DFT results

According to r2SCAN+rVV10, GeSi2 (space group P-3m1) has a unit cell volume of 124.8 Å³ and a number of formula units Z of 2. At the HSE12s level, AlPd₂La (space group R3̄m) shows a unit cell volume (hexagonal axes, 12 atoms) of 250.6 Å³. According to rVV10+SOC, Sn₂BaTe₃ (space group P3̄m1) has a unit cell volume (6 atoms) of 223.6 Å³ and a volume per atom of 37.27 Å³. According to PBEsol, ordered GaP₀.₅As₀.₅ (space group P4/mmm) has a cell volume of 70.38 Å³ and a number of atoms in the cell of 4.